crystal; space group; theory; remark; result
Hf3Si4C7; R3m; hybrid DFT (HSE06); -; "unit-cell volume (hexagonal axes) 531.3 Å³; number of atoms in the cell 42; volume per atom 12.65 Å³"
K4BiPO5; Amm2, #38; DFT-PBE; -; unit-cell volume (22 atoms) 503.7 Å³
AcFeGe2; Cmcm, #63; DFT (r2SCAN); -; "unit-cell volume 349.6 Å³; number of formula units Z 4"
KCaCl3; R3c, #161; r2SCAN+rVV10; -; "unit-cell volume (hexagonal axes) 867.0 Å³; number of formula units Z 6"
Cr2CuAgSbS6; C2, #5; r2SCAN+rVV10; -; unit-cell volume (22 atoms) 477.4 Å³
alpha-Al2O3; R-3c; DFT (r2SCAN); -; unit-cell volume (hexagonal axes, 30 atoms) 254.9 Å³
NaLiO; F-43m; DFT-PBEsol; -; "unit-cell volume 138.9 Å³; number of formula units Z 4"
SrYZr2N4; R-3m, #166; DFT (r2SCAN); -; "unit-cell volume (hexagonal axes) 331.9 Å³; number of atoms in the cell 24; volume per atom 13.83 Å³"
NbAs; I41md, #109; DFT-PBE; -; unit-cell volume (Z = 4) 141.7 Å³
Hg2STe; P3m1, #156; CHGNet 0.3.0 (machine-learned potential); doubtful: it relaxed to a cell whose proportions differ from the given one's by over 8%; unit-cell volume (8 atoms) 248.8 Å³
ZrMoGeSi3; Amm2, #38; PET-OMAD-S (machine-learned potential); -; "unit-cell volume 180.3 Å³; number of formula units Z 2; volume per atom 15.02 Å³"
M'-LuTaO4; P2/c, #13; DFT (r2SCAN); -; "unit-cell volume (12 atoms) 143.2 Å³; volume per atom 11.93 Å³"